First-principles data

Crystal & Symmetry & Functional & Remark & Result \\
\hline
Cs2Ge2O3 & R-3m & r2SCAN0 & - & unit cell volume (hexagonal axes, 21 atoms) 489.1 Å³ \\
MoTeSe & P-3m1 & r2SCAN+rVV10 & - & volume of the conventional unit cell (Z = 2) 140.8 Å³ \\
tetragonal SrAu8Zn4 & I4/mmm & r2SCAN meta-GGA & - & unit-cell volume (Z = 2) 461.8 Å³; volume per atom 17.76 Å³ \\
Mg2STe & P3m1 & PET-OMAD-S (machine-learned potential) & - & conventional cell volume (8 atoms) 220.3 Å³ \\
tetragonal Rb2CdSnTe4 & I-42m & HSE06 hybrid DFT & - & volume of the unit cell 603.2 Å³; number of formula units Z 2; volume per atom 37.70 Å³ \\
Ti6CO2 & Pnnm & MACE-MPA-0 (machine-learned potential) & - & unit cell volume 222.4 Å³; number of atoms in the cell 18 \\
cubic WSi & P213 & PET-MAD-S 1.6 (machine-learned potential) & - & unit cell volume (8 atoms) 113.5 Å³ \\
tetragonal PtPd4Ag4 & I4/mmm & EAM (force field) & - & unit-cell volume 280.0 Å³; number of atoms in the cell 18 \\
tetragonal SrCu2As2 & I4/mmm & r2SCAN meta-GGA & - & unit cell volume (Z = 2) 189.8 Å³; volume per atom 18.98 Å³ \\
monoclinic HgSb2SeSCl2 & Cm & r2SCAN meta-GGA & - & volume of the unit cell (14 atoms) 405.7 Å³ \\
orthorhombic Mn2SnTe4 & Cmmm & DFT (PBEsol) & not the ground state & unit cell volume 359.3 Å³; number of atoms in the cell 14 \\
SrLaCuSTe2 & Cmcm & PET-OMat-S (machine-learned potential) & - & unit-cell volume 683.0 Å³; number of formula units Z 4; volume per atom 28.46 Å³ \\